| formula | symmetry | theory | result |
|---|---|---|---|
| KZn2AsH2 | P21/m, no. 11 | DFT-r2SCAN | energy spacing of the two uppermost valence bands 0.26 eV |
| Sc2Mg2Cu3 | R-3m, no. 166 | DFT-r2SCAN | shear modulus 30.7 GPa; modulus of elasticity in tension 80.2 GPa; Poisson's coefficient ν 0.31; density ρ 4.41 g/cm^3; B 69.1 GPa; universal elastic anisotropy index 0.46 |